Sc2PtCu (space group P4/mmm) by DFT (r2SCAN) → absorption cross section per unit volume of a small sphere in water from 400 to 700 nm 29 μm²/μm³, absorption cross section per unit volume of a small sphere in water from 700 to 1350 nm 7.2 μm²/μm³
Ca1 Sb2 Sn2 (space group No. 63) by r2SCAN+rVV10 → absorption cross section per unit volume of a small sphere in water from 400 to 700 nm 11 μm²/μm³, absorption cross section per unit volume of a small sphere in water from 700 to 1350 nm 2.7 μm²/μm³
Mg1 Sn8 Sr2 (space group No. 123) by DFT (r2SCAN) → absorption cross section per unit volume of a small sphere in water from 400 to 700 nm 12 μm²/μm³, absorption cross section per unit volume of a small sphere in water from 700 to 1350 nm 2.0 μm²/μm³
Ba3Ag2Al4 (space group C2/m) by DFT (r2SCAN) → absorption cross section per unit volume of a small sphere in water from 400 to 700 nm 19 μm²/μm³, absorption cross section per unit volume of a small sphere in water from 700 to 1350 nm 6.7 μm²/μm³
Ag2 B1 Ba1 Se4 (space group No. 121) by DFT (r2SCAN) → absorption cross section per unit volume of a small sphere in water from 400 to 700 nm 3.4 μm²/μm³, absorption cross section per unit volume of a small sphere in water from 700 to 1350 nm 14 μm²/μm³
Ca1 La1 S1 Se1 (space group No. 160) by r2SCAN+rVV10 → absorption cross section per unit volume of a small sphere in water from 400 to 700 nm 11 μm²/μm³, absorption cross section per unit volume of a small sphere in water from 700 to 1350 nm 29 μm²/μm³
ZrPd2Zn3 (space group P6/mmm) by DFT (r2SCAN) → absorption cross section per unit volume of a small sphere in water from 400 to 700 nm 18 μm²/μm³, absorption cross section per unit volume of a small sphere in water from 700 to 1350 nm 5.5 μm²/μm³
ordered ZrPd₂Ga₀.₅Al₀.₅ (space group No. 164) by DFT (r2SCAN) → absorption cross section per unit volume of a small sphere in water from 400 to 700 nm 11 μm²/μm³, absorption cross section per unit volume of a small sphere in water from 700 to 1350 nm 9.5 μm²/μm³
C2 Ga2 Ti1 V3 (space group No. 156) by DFT (r2SCAN) → absorption cross section per unit volume of a small sphere in water from 400 to 700 nm 12 μm²/μm³, absorption cross section per unit volume of a small sphere in water from 700 to 1350 nm 5.1 μm²/μm³
Ag4 Au4 Pd1 (space group No. 139) by DFT (r2SCAN) → absorption cross section per unit volume of a small sphere in water from 400 to 700 nm 30 μm²/μm³, absorption cross section per unit volume of a small sphere in water from 700 to 1350 nm 2.8 μm²/μm³
Ga9 Ho3 Pd2 (space group No. 71) by DFT (r2SCAN) → absorption cross section per unit volume of a small sphere in water from 400 to 700 nm 11 μm²/μm³, absorption cross section per unit volume of a small sphere in water from 700 to 1350 nm 3.5 μm²/μm³
Hf1 Sn6 Ta6 (space group No. 191) by DFT (r2SCAN) → absorption cross section per unit volume of a small sphere in water from 400 to 700 nm 13 μm²/μm³, absorption cross section per unit volume of a small sphere in water from 700 to 1350 nm 4.5 μm²/μm³
Al2 Co1 Ir1 (space group No. 123) by DFT (r2SCAN) → absorption cross section per unit volume of a small sphere in water from 400 to 700 nm 17 μm²/μm³, absorption cross section per unit volume of a small sphere in water from 700 to 1350 nm 7.4 μm²/μm³
Pd4 Sc3 Sn1 (space group No. 123) by DFT (r2SCAN) → absorption cross section per unit volume of a small sphere in water from 400 to 700 nm 23 μm²/μm³, absorption cross section per unit volume of a small sphere in water from 700 to 1350 nm 6.2 μm²/μm³
Nb1 Ni2 Ru1 (space group No. 123) by DFT (r2SCAN) → absorption cross section per unit volume of a small sphere in water from 400 to 700 nm 8.1 μm²/μm³, absorption cross section per unit volume of a small sphere in water from 700 to 1350 nm 2.1 μm²/μm³
Ba1 Ga2 Sb2 (space group No. 166) by r2SCAN+rVV10 → absorption cross section per unit volume of a small sphere in water from 400 to 700 nm 9.0 μm²/μm³, absorption cross section per unit volume of a small sphere in water from 700 to 1350 nm 1.7 μm²/μm³